Simulation summary

Task: estimate the r2SCAN+rVV10 result for triclinic Ga2MnTe3S (P1, No. 1).
Answer: manganese phonon band centre 156 cm-1, gallium phonon band centre 165 cm-1, tellurium phonon band centre 107 cm-1 and sulfur phonon band centre 239 cm-1

Task: estimate the r2SCAN+SOC result for monoclinic Mn2YLaSi2C (Cm, No. 8).
Answer: MCA constant 0.095 MJ/m³ and magnetic anisotropy ΔE 0.037 meV per magnetic atom